Simulation summary

- Na₂Te₂AsPO₁₀ [P1]: HSE06 energy of mixing from NaTePO5 and NaTeAsO5 in the P-1 structure 4.401 meV/atom